DFT results

crystal & space group & theory & result \\
\hline
Sn1 V3 & Cmcm, orthorhombic & r²SCAN & unit cell volume (16 atoms) 247.5 Å³; volume per atom 15.47 Å³ \\
Cd3Zn2S3Se2 & R3m & Stillinger-Weber (force field) & cell volume (hexagonal axes) 720.6 Å³; number of atoms in the cell 30 \\